LiTiPdIn (F-43m, no. 216) by DFT-PBEsol (remark: doubtful) => ε$_{∞}$ (isotropic average) 24.97, κ$_{l}$,avg (300 K) 9.635 W/(m K), average κ$_{L}$ at 300 K (isotopically pure) 9.869 W/(m K), zero-frequency electronic refractive index (directional average) 4.997
BaPbHfZrO$_{6}$ (Cm, no. 8) by DFT-r2SCAN => ε$_{∞}$ (isotropic average) 4.915, zero-frequency electronic refractive index (directional average) 2.217